Computed values

formula; space group; system; theory; result
AuGeP; No. 160; -; r2SCAN; bulk elastic modulus 77 GPa
NiSrF6; No. 166; -; r2SCAN+U; "Vzz(Sr) -1.69 ×10²¹ V/m²; η of the EFG at Sr 0.00; magnitude of the Sr quadrupole coupling constant 12.5 MHz; highest pure quadrupole resonance frequency of strontium 2.08 MHz; Vzz(Ni) 0.75 ×10²¹ V/m²; η of the EFG at Ni 0.00"
Sc4YLa3Sb4; No. 107; [001], [100] shear strain component = +5.4%; PET-MAD-S 1.6 (machine-learned potential); min. optical phonon freq. at Γ (imag. as negative) 65.95 cm-1
pyrochlore thulium titanate; -; Zr_Tm, at the allowed chemical potentials that minimize its formation energy; r2SCAN with HSE06 band edges; E_form (EF at midgap) -0.49 eV
EuTl2P2S7; No. 2; -; r2SCAN+rVV10; "Eu spin moment magnitude (with SOC) 6.38 Bohr magnetons; total spin magnetization with SOC 5.98 μB per formula unit"
Zn3MgNa2Rb2As4; No. 42; at a pressure of 3 GPa; HSE06; min. optical phonon freq. at Γ (imag. as negative) 78.91 cm-1
SrAgIn; P-62m; -; PET-MAD-S 1.6 (machine-learned potential); "c44 27.75 GPa; Poisson's ratio (Voigt–Reuss–Hill average) 0.281; polycrystalline P-wave velocity 3.208 km s⁻¹; transverse wave speed cT in a polycrystalline solid 1.770 km s⁻¹; Debye characteristic temperature from elastic data 195.3 K"
Sb2Se2S; No. 160; holes; HSE06 + SOC; "thermoelectric power at 300 K and a carrier density of 1e+18 cm⁻³ 437 μV/K; thermoelectric power at 300 K and a carrier density of 1e+19 cm⁻³ 256 μV/K; thermoelectric power at 300 K and a carrier density of 1e+20 cm⁻³ 152 μV/K; thermoelectric power at 300 K and a carrier density of 1e+21 cm⁻³ 52 μV/K"